Computed values

triclinic P4RuSn4 (space group P1, no. 1) | DFT-PBEsol | volume of the conventional unit cell: 195.4 Å³ | number of formula units Z: 1